[DFT-r2SCAN] BaHg2Bi in Pnma: unit cell volume = 532.5 Å³, number of formula units Z = 4
[PET-OMat-S (machine-learned potential)] ScAu4 in I4/m: volume of the conventional unit cell = 180.9 Å³, number of formula units Z = 2, volume per atom = 18.09 Å³
[SG4] Ag8In2SnPbSb4 in #65: conventional cell volume = 713.9 Å³, number of atoms in the cell = 32
[DFT-PBEsol] AmSb in R-3m: volume of the unit cell (hexagonal axes, Z = 3) = 180.5 Å³, volume per atom = 30.09 Å³
[DFT-r2SCAN] Y2TaO5 in C2/m: conventional cell volume = 870.4 Å³, number of formula units Z = 8, volume per atom = 13.60 Å³
[rVV10] CoFI in P21/m: unit cell volume (6 atoms) = 123.8 Å³
[EAM (force field)] FeCo3Ni12 in P4/mmm: cell volume = 175.8 Å³, number of formula units Z = 1
[DFT-r2SCAN] CsIrS2 in R-3m: cell volume V (hexagonal axes, 12 atoms) = 270.5 Å³
[PET-OMAD-S (machine-learned potential)] delafossite LaCuO2: unit-cell volume (hexagonal axes) = 216.1 Å³, number of atoms in the cell = 12
[r²SCAN+rVV10] RbLiS in #129: volume of the unit cell (6 atoms) = 138.3 Å³
[DFT-r2SCAN] PbPt2O4 in #62: conventional cell volume (Z = 4) = 415.2 Å³
[DFT-PBEsol] ZnVO3 in #63: unit-cell volume = 277.9 Å³, number of atoms in the cell = 20
[DFT (LDA)] YBiO4 in #13 (remark: doubtful): unit cell volume (12 atoms) = 152.2 Å³
[SG4] Sc4C3 in #220: unit cell volume = 363.4 Å³, number of atoms in the cell = 28
[rev-vdW-DF2] RuRh2Pt in #123: volume of the conventional unit cell (Z = 1) = 56.47 Å³
[PBE0] MgAu2SiTe4 in #121: volume of the unit cell = 486.5 Å³, number of formula units Z = 2
[MACE-MPA-0 (machine-learned potential)] Ru2IrCo in #139: unit cell volume (Z = 2) = 106.8 Å³, volume per atom = 13.34 Å³
[LAK] Ti4PtZn in #123: conventional cell volume = 99.47 Å³, number of formula units Z = 1
[DFT-PBEsol] Ca3MgCdAl in #139: volume of the unit cell (24 atoms) = 647.5 Å³
[DFT-r2SCAN] Sr8RuSi in #129: unit-cell volume (Z = 2) = 939.8 Å³
[r²SCAN+rVV10] La2TeBr2 in #166: cell volume (hexagonal axes, 15 atoms) = 511.8 Å³, volume per atom = 34.12 Å³
[AM05] double perovskite Ba2ScTaO6: unit cell volume = 553.9 Å³, number of atoms in the cell = 40, volume per atom = 13.85 Å³
[SevenNet-0 (machine-learned potential)] YThNi4B4C2 in #65: cell volume V = 270.5 Å³, number of formula units Z = 2
[EAM (force field)] Cu5Al in Cmmm: volume of the conventional unit cell = 152.9 Å³, number of atoms in the cell = 12
[N12] UV2 in #227: volume of the unit cell (24 atoms) = 380.2 Å³
[DFT-r2SCAN] Al4C2SeS in I-4: volume of the unit cell (16 atoms) = 253.3 Å³
[r²SCAN+D3(BJ)] Sr3BPO3 in #194: unit cell volume (Z = 2) = 301.0 Å³
[DFT-r2SCAN] Fe3ZnB2 in #12: unit-cell volume = 231.1 Å³, number of atoms in the cell = 24
[vdW-DF-C09] monoclinic ZrO2 in #14: unit cell volume (Z = 4) = 139.1 Å³
[optB86b-vdW] SmSI-type HfNCl: unit cell volume (hexagonal axes) = 306.7 Å³, number of formula units Z = 6
[DFT-HSE06] Sr2Ca4TeSe5 in #12: volume of the conventional unit cell (Z = 2) = 690.0 Å³, volume per atom = 28.75 Å³
[HSEsol] Cs2PdCl4 in #139: volume of the unit cell (Z = 2) = 511.4 Å³, volume per atom = 36.53 Å³